DFT results

Crystal; Space group; Functional; Theoretical minimum direct band gap [eV]; Theoretical E_g^SOC [eV]; Theoretical smallest same-k valence-to-conduction gap with SOC [eV]
TlSc2F7; Cmmm; HSE06; 6.46; 6.19; 6.46